First-principles data

| crystal | symmetry | theory | remark | result |
|---|---|---|---|---|
| Zr2NSe | P4/mmm | PBE | - | cell volume V 66.26 Å³; number of formula units Z 1 |
| SrBr2O6 | Cc | r2SCAN | - | cell volume V (Z = 4) 574.2 Å³; volume per atom 15.95 Å³ |
| SrB2O4 | P21/c | r2SCAN | - | conventional cell volume (28 atoms) 282.0 Å³ |
| intermetallic La4Mg3Ga | R-3m | r²SCAN+SOC | - | unit cell volume (hexagonal axes, 24 atoms) 721.7 Å³; volume per atom 30.07 Å³ |
| strontium calcium hafnium oxide (SrCaHf2O6) | P4/mmm | MACE-MPA-0 (machine-learned potential) | - | unit-cell volume 140.0 Å³; number of formula units Z 1 |
| intermetallic MnFe2Co | Pmmm | PBE | doubtful | unit-cell volume (4 atoms) 44.56 Å³; volume per atom 11.14 Å³ |
| intermetallic Mg2Ni3In | P6_3/mmc | r2SCAN | - | conventional cell volume 178.9 Å³; number of formula units Z 2 |
| PtCu2Al3 | Fmm2 | PBEsol | - | volume of the unit cell (24 atoms) 335.9 Å³ |
| KAuS2H2 | C2 | r²SCAN+rVV10 | - | volume of the conventional unit cell (Z = 2) 261.6 Å³ |
| intermetallic FeIr2 | Immm | r2SCAN | - | unit-cell volume (6 atoms) 81.36 Å³ |
| Si7C | P-4m2 | GFN1-xTB (tight binding) | - | unit cell volume (Z = 1) 150.6 Å³; volume per atom 18.82 Å³ |
| ScBN2 | P-6m2 | rVV10 | - | unit cell volume (Z = 1) 59.15 Å³ |